Computed values

[r2SCAN+rVV10] Hg2ZnTe3 [Cc]: occupation n_5p per Te atom = 4.9, centre of gravity of the occupied Te 5p states with respect to the top of the valence band = -2.50 eV
[DFT (r2SCAN)] Sc3PtCu2 [P-3m1]: average interband contribution to Im(ε) in the 800–2500 nm range = 28